CaHf(PO4)2 (C2/m), electrons
functional: r2SCAN with spin–orbit coupling
thermopower S with 1e+18 carriers/cm³ at 900 K: -715 μV/K
thermopower S with 1e+19 carriers/cm³ at 900 K: -517 μV/K
thermopower S with 1e+20 carriers/cm³ at 900 K: -321 μV/K
thermopower S with 1e+21 carriers/cm³ at 900 K: -143 μV/K

MoCa2O5 (C2, #5), conduction-band electrons
functional: r2SCAN with spin–orbit coupling
remark: The electrons are so heavy that they may hop rather than move in bands, which the calculation assumes
thermopower S with 1e+18 carriers/cm³ at 900 K: -875 μV/K
thermopower S with 1e+19 carriers/cm³ at 900 K: -676 μV/K
thermopower S with 1e+20 carriers/cm³ at 900 K: -478 μV/K
thermopower S with 1e+21 carriers/cm³ at 900 K: -280 μV/K

hexagonal BiNa3 (P63/mmc, #194), p-type carriers
functional: r2SCAN with spin–orbit coupling
remark: The undoped crystal's own electrons and holes change the coefficient by 10 μV/K or more up to 10¹⁹ per cm³ at 300 K, up to 10²⁰ at 600 K and up to 10²⁰ at 900 K, and the second set's often at heavier doping and lower temperature too. Those values, of which some even have their sign reversed, hang on the gap, and on giving electrons and holes the same relaxation time. r2SCAN can close a real gap
thermopower S with 1e+18 carriers/cm³ at 900 K: -54 μV/K
thermopower S with 1e+19 carriers/cm³ at 900 K: -21 μV/K
thermopower S with 1e+20 carriers/cm³ at 900 K: 174 μV/K
thermopower S with 1e+21 carriers/cm³ at 900 K: 114 μV/K

MgSrP2O7 (P21/c, #14), p-type carriers
functional: HSE06 with spin–orbit coupling
remark: The holes are so heavy that they may hop rather than move in bands, which the calculation assumes
thermopower S with 1e+18 carriers/cm³ at 900 K: 835 μV/K
thermopower S with 1e+19 carriers/cm³ at 900 K: 637 μV/K
thermopower S with 1e+20 carriers/cm³ at 900 K: 438 μV/K
thermopower S with 1e+21 carriers/cm³ at 900 K: 239 μV/K

Y2MgPtO6 (P21/c), holes
functional: HSE06 with spin–orbit coupling
thermopower S with 1e+18 carriers/cm³ at 900 K: 764 μV/K
thermopower S with 1e+19 carriers/cm³ at 900 K: 566 μV/K
thermopower S with 1e+20 carriers/cm³ at 900 K: 369 μV/K
thermopower S with 1e+21 carriers/cm³ at 900 K: 180 μV/K

ScMgAg2F7 (Imm2, #44), conduction-band electrons
functional: r2SCAN with spin–orbit coupling
thermopower S with 1e+18 carriers/cm³ at 900 K: -573 μV/K
thermopower S with 1e+19 carriers/cm³ at 900 K: -376 μV/K
thermopower S with 1e+20 carriers/cm³ at 900 K: -188 μV/K

Ba2CaP2O8 (C2/m, #12), conduction-band electrons
functional: r2SCAN with spin–orbit coupling
thermopower S with 1e+18 carriers/cm³ at 900 K: -594 μV/K
thermopower S with 1e+19 carriers/cm³ at 900 K: -396 μV/K
thermopower S with 1e+20 carriers/cm³ at 900 K: -207 μV/K
thermopower S with 1e+21 carriers/cm³ at 900 K: -70 μV/K

SiPO5H (C2/c, #15), conduction-band electrons
functional: HSE06 with spin–orbit coupling
thermopower S with 1e+18 carriers/cm³ at 900 K: -543 μV/K
thermopower S with 1e+19 carriers/cm³ at 900 K: -346 μV/K
thermopower S with 1e+20 carriers/cm³ at 900 K: -162 μV/K

Nb6SrO16 (Amm2, #38), conduction-band electrons
functional: HSE06 with spin–orbit coupling
thermopower S with 1e+18 carriers/cm³ at 900 K: -692 μV/K
thermopower S with 1e+19 carriers/cm³ at 900 K: -494 μV/K
thermopower S with 1e+20 carriers/cm³ at 900 K: -297 μV/K
thermopower S with 1e+21 carriers/cm³ at 900 K: -114 μV/K

MgBaGe (P4/nmm, #129), conduction-band electrons
functional: HSE06 with spin–orbit coupling
thermopower S with 1e+18 carriers/cm³ at 900 K: 31 μV/K
thermopower S with 1e+19 carriers/cm³ at 900 K: 30 μV/K
thermopower S with 1e+20 carriers/cm³ at 900 K: 17 μV/K
thermopower S with 1e+21 carriers/cm³ at 900 K: -52 μV/K

BaAg2TiSe3S (P1), holes
functional: HSE06 with spin–orbit coupling
thermopower S with 1e+18 carriers/cm³ at 900 K: 535 μV/K
thermopower S with 1e+19 carriers/cm³ at 900 K: 339 μV/K
thermopower S with 1e+20 carriers/cm³ at 900 K: 159 μV/K

α-Si3N4, p-type carriers
functional: HSE06 with spin–orbit coupling
thermopower S with 1e+18 carriers/cm³ at 900 K: 718 μV/K
thermopower S with 1e+19 carriers/cm³ at 900 K: 519 μV/K
thermopower S with 1e+20 carriers/cm³ at 900 K: 319 μV/K
thermopower S with 1e+21 carriers/cm³ at 900 K: 109 μV/K

Sr3Ga4O9 (P-1), holes
functional: HSE06 with spin–orbit coupling
remark: The holes are so heavy that they may hop rather than move in bands, which the calculation assumes
thermopower S with 1e+18 carriers/cm³ at 900 K: 831 μV/K
thermopower S with 1e+19 carriers/cm³ at 900 K: 633 μV/K
thermopower S with 1e+20 carriers/cm³ at 900 K: 435 μV/K
thermopower S with 1e+21 carriers/cm³ at 900 K: 240 μV/K

MgNaF3 (Cmcm, #63), conduction-band electrons
functional: HSE06 with spin–orbit coupling
thermopower S with 1e+18 carriers/cm³ at 900 K: -557 μV/K
thermopower S with 1e+19 carriers/cm³ at 900 K: -360 μV/K
thermopower S with 1e+20 carriers/cm³ at 900 K: -174 μV/K

Ba3MoO6 (P21/c), holes
functional: HSE06 with spin–orbit coupling
remark: The holes are so heavy that they may hop rather than move in bands, which the calculation assumes
thermopower S with 1e+18 carriers/cm³ at 900 K: 832 μV/K
thermopower S with 1e+19 carriers/cm³ at 900 K: 634 μV/K
thermopower S with 1e+20 carriers/cm³ at 900 K: 436 μV/K
thermopower S with 1e+21 carriers/cm³ at 900 K: 237 μV/K

Ag2HgSnTe2Se2 (Fmm2), electrons
functional: r2SCAN with spin–orbit coupling
remark: The undoped crystal's own electrons and holes change the coefficient by 10 μV/K or more up to 10¹⁹ per cm³ at 300 K, up to 10¹⁹ at 600 K and up to 10²⁰ at 900 K, and the second set's often at heavier doping and lower temperature too. Those values hang on the overlap, and on giving electrons and holes the same relaxation time. r2SCAN can close a real gap. HSE06 gives these bands a gap of 0.12 eV
thermopower S with 1e+18 carriers/cm³ at 900 K: -40 μV/K
thermopower S with 1e+19 carriers/cm³ at 900 K: -54 μV/K
thermopower S with 1e+20 carriers/cm³ at 900 K: -110 μV/K

rock-salt SrPo, conduction-band electrons
functional: r2SCAN with spin–orbit coupling
thermopower S with 1e+18 carriers/cm³ at 900 K: -620 μV/K
thermopower S with 1e+19 carriers/cm³ at 900 K: -425 μV/K
thermopower S with 1e+20 carriers/cm³ at 900 K: -233 μV/K
thermopower S with 1e+21 carriers/cm³ at 900 K: -82 μV/K

SrMg5Sb4 (P-3m1), holes
functional: r2SCAN with spin–orbit coupling
remark: The undoped crystal's own electrons and holes change the coefficient by 10 μV/K or more up to 10¹⁸ per cm³ at 600 K and up to 10¹⁹ at 900 K, and the second set's often at heavier doping and lower temperature too. Those values hang on the gap, and on giving electrons and holes the same relaxation time. r2SCAN usually makes a gap too narrow. HSE06 gives these bands a gap of 0.71 eV
thermopower S with 1e+19 carriers/cm³ at 900 K: 332 μV/K
thermopower S with 1e+20 carriers/cm³ at 900 K: 184 μV/K
thermopower S with 1e+21 carriers/cm³ at 900 K: 68 μV/K

Ta2SrO6 (C2/m, #12), conduction-band electrons
functional: r2SCAN with spin–orbit coupling
thermopower S with 1e+18 carriers/cm³ at 900 K: -758 μV/K
thermopower S with 1e+19 carriers/cm³ at 900 K: -560 μV/K
thermopower S with 1e+20 carriers/cm³ at 900 K: -364 μV/K
thermopower S with 1e+21 carriers/cm³ at 900 K: -180 μV/K

ZnCu2SiTe2S2 (C2, #5), conduction-band electrons
functional: HSE06 with spin–orbit coupling
thermopower S with 1e+18 carriers/cm³ at 900 K: -564 μV/K
thermopower S with 1e+19 carriers/cm³ at 900 K: -369 μV/K
thermopower S with 1e+20 carriers/cm³ at 900 K: -197 μV/K
thermopower S with 1e+21 carriers/cm³ at 900 K: -91 μV/K

CaSrBa2Te4 (P2/m, #10), p-type carriers
functional: HSE06 with spin–orbit coupling
thermopower S with 1e+18 carriers/cm³ at 900 K: 613 μV/K
thermopower S with 1e+19 carriers/cm³ at 900 K: 416 μV/K
thermopower S with 1e+20 carriers/cm³ at 900 K: 226 μV/K
thermopower S with 1e+21 carriers/cm³ at 900 K: 79 μV/K

YOF (Pnma), holes
functional: HSE06 with spin–orbit coupling
thermopower S with 1e+18 carriers/cm³ at 900 K: 870 μV/K
thermopower S with 1e+19 carriers/cm³ at 900 K: 671 μV/K
thermopower S with 1e+20 carriers/cm³ at 900 K: 473 μV/K
thermopower S with 1e+21 carriers/cm³ at 900 K: 276 μV/K

Au2BaGeSeS3 (P1, #1), p-type carriers
functional: r2SCAN with spin–orbit coupling
remark: The undoped crystal's own electrons and holes change the coefficient by 10 μV/K or more up to 10¹⁸ per cm³ at 900 K, and the second set's often at heavier doping and lower temperature too. Those values hang on the gap, and on giving electrons and holes the same relaxation time. r2SCAN usually makes a gap too narrow. HSE06 gives these bands a gap of 1.44 eV
thermopower S with 1e+18 carriers/cm³ at 900 K: 549 μV/K
thermopower S with 1e+19 carriers/cm³ at 900 K: 378 μV/K
thermopower S with 1e+20 carriers/cm³ at 900 K: 189 μV/K
thermopower S with 1e+21 carriers/cm³ at 900 K: 55 μV/K

GeS (P4/nmm, #129), conduction-band electrons
functional: HSE06 with spin–orbit coupling
thermopower S with 1e+18 carriers/cm³ at 900 K: -696 μV/K
thermopower S with 1e+19 carriers/cm³ at 900 K: -519 μV/K
thermopower S with 1e+20 carriers/cm³ at 900 K: -329 μV/K
thermopower S with 1e+21 carriers/cm³ at 900 K: -163 μV/K